First-principles data

[PET-OMat-S (machine-learned potential)] cubic BAs [F-43m]: unit cell volume = 111.8 Å³, number of atoms in the cell = 8, volume per atom = 13.98 Å³
[r²SCAN] orthorhombic Mg2CuZn [Cmcm]: unit cell volume (Z = 4) = 266.1 Å³
[GGA-PBEsol] ZrGe2 [Cmcm]: unit cell volume = 212.9 Å³, number of formula units Z = 4
[GGA-PBEsol] monoclinic MgZn3CdO5 [Cm]: unit cell volume = 252.2 Å³, number of formula units Z = 2
[GGA-PBE] PbSe [I4/m]: unit cell volume (Z = 16) = 1050 Å³, volume per atom = 32.80 Å³
[BEEF-vdW] monoclinic SbS2 [C2/m]: unit cell volume (Z = 8) = 626.2 Å³
[PET-OMat-S (machine-learned potential)] monoclinic mercury gallium selenide [C2]: unit cell volume = 381.1 Å³, number of atoms in the cell = 14
[GGA-PBEsol] ScV3B8 [P6/mmm]: unit cell volume = 97.52 Å³, number of formula units Z = 1
[r²SCAN] tetragonal BaPdTl3 [I4mm]: unit cell volume (10 atoms) = 290.5 Å³, volume per atom = 29.05 Å³
[HSE] hexagonal Pt3Ir3GeSi2 [P-62m]: unit cell volume (9 atoms) = 129.6 Å³
[rev-vdW-DF2] 3R-niobium disulphide: unit cell volume (hexagonal axes) = 172.6 Å³, number of atoms in the cell = 9, volume per atom = 19.17 Å³
[r²SCAN+rVV10] monoclinic silver diphosphide [P2_1/c]: unit cell volume = 223.8 Å³, number of atoms in the cell = 12
[r²SCAN] Sr2YAlO5 [P21/c]: unit cell volume = 526.7 Å³, number of atoms in the cell = 36, volume per atom = 14.63 Å³
[PBE+U] V3O7 [P63/m]: unit cell volume (20 atoms) = 322.2 Å³
[PET-OMat-S (machine-learned potential)] wurtzite boron phosphide: unit cell volume (4 atoms) = 47.09 Å³
[GGA-PBEsol] monoclinic Ca3Ga2P4 [C2/c]: unit cell volume = 781.0 Å³, number of formula units Z = 4, volume per atom = 21.69 Å³